{"formula": "U3Fe4Ge4", "sg": "Immm", "xc": "r²SCAN", "remark": "the crystal is unstable", "energy release (−ΔE) for reaction with water ice [eV per molecule]": 3.58}
{"formula": "UMoC₂", "sg": "Pnma, No. 62", "case": "species: ice, start: crystal", "xc": "GGA-PBE", "energy release (−ΔE) for reaction with water ice [eV per molecule]": 1.87, "first-step mass uptake from ice [%]": 10.1}
{"formula": "UNiAs", "sg": "P63/mmc", "xc": "r²SCAN", "energy release (−ΔE) for reaction with water ice [eV per molecule]": 3.09}
{"formula": "CuU₂AsN₂", "sg": "P6₃/mmc, No. 194", "xc": "r²SCAN", "remark": "the crystal is unstable", "energy release (−ΔE) for reaction with water ice [eV per molecule]": 1.80}
{"formula": "UCuPN", "sg": "P4/nmm, No. 129", "xc": "r²SCAN", "energy release (−ΔE) for reaction with water ice [eV per molecule]": 0.93}
{"formula": "uranium dinitride (UN₂)", "sg": "I4₁/acd, No. 142", "xc": "r²SCAN", "energy release (−ΔE) for reaction with water ice [eV per molecule]": 0.96}
{"formula": "UNTe", "sg": "P4/nmm, No. 129", "xc": "r²SCAN", "energy release (−ΔE) for reaction with water ice [eV per molecule]": 1.03}